DFT results

Within r2SCAN with HSE06 band edges, K on In's site in ZnInGaO4 [R3m] (remark: further charges may be stable) is found to have a zero phonon line (electron capture at charge -1) of 1.79 eV, a mean phonon energy (electron capture at charge -1) of 47 meV and a classical barrier to nonradiative capture (electron capture at charge -1) of 0.24 eV. Within r2SCAN with HSE06 band edges, Li on Zn's site in Dy2ZnS4 [Pnma] (remark: further charges may be stable) is found to have a zero phonon line (electron capture at charge 0) of 2.92 eV, a relaxation energy (electron capture at charge 0) of 0.64 eV, a mean phonon energy (electron capture at charge 0) of 25 meV, a lower bound on the Huang Rhys factor (electron capture at charge 0) of 25.4, a classical barrier to nonradiative capture (electron capture at charge 0) of 2.03 eV and an emission peak if radiative (electron capture at charge 0) of 2.28 eV. Within r2SCAN with HSE06 band edges, a N(O) center in tribarium diarsenate [R-3m, #166] (site 18h at 0.16 0.84 0.57) is found to have a zero phonon line (electron capture at charge 0) of 3.46 eV, a mean phonon energy (electron capture at charge 0) of 54 meV and an emission peak if radiative (electron capture at charge 0) of 2.36 eV. A Ti(Nb) center in niobium oxide trifluoride [Cmcm, #63] was studied in r2SCAN+rVV10 with HSE06 band edges (remark: further charges may be stable), where its zero phonon line (electron capture at charge 0) equals 2.49 eV, its relaxation energy (electron capture at charge 0) equals 2.14 eV, its mean phonon energy (electron capture at charge 0) equals 45 meV, its lower bound on the Huang Rhys factor (electron capture at charge 0) equals 47.5 and its classical barrier to nonradiative capture (electron capture at charge 0) equals 0.01 eV. Within DD-RSH-CAM, a V(O) center in La3YO6 [Ia-3, #206] (remark: further charges may be stable) is found to have a zero phonon line (hole capture at charge +1) of 3.82 eV, a relaxation energy (hole capture at charge +1) of 0.85 eV, a mean phonon energy (hole capture at charge +1) of 52 meV, a lower bound on the Huang Rhys factor (hole capture at charge +1) of 16.2, a classical barrier to nonradiative capture (hole capture at charge +1) of 2.59 eV and an emission peak if radiative (hole capture at charge +1) of 2.97 eV. Within r2SCAN with HSE06 band edges, Tb on Mg's site in MgCrO4 [Cmcm] (remark: further charges may be stable) is found to have a zero phonon line (hole capture at charge 0) of 2.50 eV, a relaxation energy (hole capture at charge 0) of 1.00 eV, a mean phonon energy (hole capture at charge 0) of 70 meV, a classical barrier to nonradiative capture (hole capture at charge 0) of 0.56 eV, an emission peak if radiative (hole capture at charge 0) of 1.50 eV and an emission width at 300 K (hole capture at charge 0) of 0.67 eV. Within r2SCAN with HSE06 band edges, a N(O) center in Ca2Ge3O8 [C2/m, #12] (site 4i at 0.1 0 0.4) (remark: further charges may be stable) is found to have a zero phonon line (electron capture at charge 0) of 2.98 eV, a relaxation energy (electron capture at charge 0) of 1.20 eV, a mean phonon energy (electron capture at charge 0) of 68 meV, a lower bound on the Huang Rhys factor (electron capture at charge 0) of 17.7, a classical barrier to nonradiative capture (electron capture at charge 0) of 0.66 eV and an emission peak if radiative (electron capture at charge 0) of 1.78 eV. A N(O) center in antipolar orthorhombic zirconium(IV) oxide (site 8c at 0.0 0.02 0.74) was studied in r2SCAN with HSE06 band edges (remark: further charges may be stable), where its zero phonon line (electron capture at charge 0) equals 3.68 eV, its relaxation energy (electron capture at charge 0) equals 1.19 eV, its mean phonon energy (electron capture at charge 0) equals 57 meV, its lower bound on the Huang Rhys factor (electron capture at charge 0) equals 20.9 and its emission peak if radiative (electron capture at charge 0) equals 2.49 eV. An I(Te) center in Au3NbTe4 [P-43m, #215] was studied in r2SCAN+rVV10 with HSE06 band edges, where its zero phonon line (hole capture at charge 0) equals 0.89 eV, its relaxation energy (hole capture at charge 0) equals 0.11 eV, its mean phonon energy (hole capture at charge 0) equals 17 meV, its lower bound on the Huang Rhys factor (hole capture at charge 0) equals 6.5, its classical barrier to nonradiative capture (hole capture at charge 0) equals 1.34 eV and its emission peak if radiative (hole capture at charge 0) equals 0.78 eV. Within r2SCAN with HSE06 band edges, a Sn(C) center in Si2(CN2)N2 [Aea2, #41] (remark: further charges may be stable) is found to have a zero phonon line (electron capture at charge 0) of 3.02 eV, a relaxation energy (electron capture at charge 0) of 1.47 eV, a mean phonon energy (electron capture at charge 0) of 60 meV, a lower bound on the Huang Rhys factor (electron capture at charge 0) of 24.5, a classical barrier to nonradiative capture (electron capture at charge 0) of 0.41 eV and an emission peak if radiative (electron capture at charge 0) of 1.55 eV. Be vacancy in BeGeP2 [I-42d] was studied in r2SCAN with HSE06 band edges (remark: further charges may be stable), where its zero phonon line (hole capture at charge -2) equals 0.95 eV, its relaxation energy (hole capture at charge -2) equals 0.11 eV, its mean phonon energy (hole capture at charge -2) equals 38 meV, its lower bound on the Huang Rhys factor (hole capture at charge -2) equals 2.9, its classical barrier to nonradiative capture (hole capture at charge -2) equals 1.60 eV and its emission peak if radiative (hole capture at charge -2) equals 0.84 eV. A V(H) center in NaCl-type rubidium hydride was studied in r2SCAN+rVV10 with HSE06 band edges, where its zero phonon line (hole capture at charge 0) equals 2.40 eV, its relaxation energy (hole capture at charge 0) equals 0.61 eV, its mean phonon energy (hole capture at charge 0) equals 77 meV, its lower bound on the Huang Rhys factor (hole capture at charge 0) equals 7.9, its classical barrier to nonradiative capture (hole capture at charge 0) equals 1.31 eV and its emission peak if radiative (hole capture at charge 0) equals 1.79 eV. Within r2SCAN with HSE06 band edges, a V(Tb) center in TbBi2O4Br [P4/mmm, #123] (remark: further charges may be stable) is found to have a zero phonon line (electron capture at charge -2) of 1.34 eV, a relaxation energy (electron capture at charge -2) of 0.98 eV, a mean phonon energy (electron capture at charge -2) of 38 meV, a lower bound on the Huang Rhys factor (electron capture at charge -2) of 25.8 and a classical barrier to nonradiative capture (electron capture at charge -2) of 0.03 eV. Interstitial H in Bi2(SO4)(TeO3)2 [C2/c] was studied in r2SCAN with HSE06 band edges, where its zero phonon line (hole capture at charge -1) equals 2.96 eV, its relaxation energy (hole capture at charge -1) equals 1.24 eV, its emission peak if radiative (hole capture at charge -1) equals 1.72 eV and its emission width at 300 K (hole capture at charge -1) equals 0.71 eV. Interstitial S in Cu3PS4 [Pmn21] was studied in r2SCAN with HSE06 band edges (remark: further charges may be stable), where its zero phonon line (hole capture at charge -1) equals 1.44 eV, its relaxation energy (hole capture at charge -1) equals 0.21 eV, its mean phonon energy (hole capture at charge -1) equals 27 meV, its lower bound on the Huang Rhys factor (hole capture at charge -1) equals 7.7, its classical barrier to nonradiative capture (hole capture at charge -1) equals 1.83 eV and its emission peak if radiative (hole capture at charge -1) equals 1.23 eV. A P(S) center in chalcopyrite CuBS2 was studied in r2SCAN with HSE06 band edges, where its zero phonon line (electron capture at charge 0) equals 1.61 eV, its relaxation energy (electron capture at charge 0) equals 0.09 eV, its emission peak if radiative (electron capture at charge 0) equals 1.52 eV and its emission width at 300 K (electron capture at charge 0) equals 0.16 eV.